SevenNet-0 (machine-learned potential) gives Zr3Sc5Si8 in C2 a unit-cell volume (Z = 2) of 575.2 Å³. DFT-PBE gives Ge₃Pb in #156 a unit cell volume of 229.7 Å³ and a number of atoms in the cell of 8. DFT-PBEsol gives Cu3NiAl8 in Pm-3m a unit cell volume (12 atoms) of 185.5 Å³ and a volume per atom of 15.46 Å³. r2SCAN+rVV10 gives C₁₄H₁₇NO₂ in #4 a cell volume V of 556.2 Å³, a number of formula units Z of 2 and a volume per atom of 8.180 Å³. DFT (r2SCAN) gives Zr15GeO32 in P1 a unit-cell volume (Z = 1) of 563.0 Å³ and a volume per atom of 11.73 Å³. DFT-PBEsol gives AsS₃Sb₃ in #11 a unit cell volume (Z = 2) of 354.5 Å³. DFT-PBEsol predicts that AsGa₃PSb in #20 has a conventional cell volume (Z = 4) of 563.8 Å³. r2SCAN+U gives F₄LiMo in #60 a cell volume (24 atoms) of 284.6 Å³. hybrid DFT (HSE06) gives AlSe in I4/mmm a unit cell volume of 159.0 Å³ and a number of formula units Z of 4. DFT-PBEsol gives HgSSnTe in #10 a unit cell volume of 202.2 Å³ and a number of atoms in the cell of 8. DFT-PBEsol predicts that Hg₄S₃Se in #25 has a volume of the unit cell (8 atoms) of 210.9 Å³ and a volume per atom of 26.36 Å³. r2SCAN+rVV10 gives Br₂Sr₃Te₂ in #166 a unit cell volume (hexagonal axes) of 774.1 Å³ and a number of formula units Z of 3.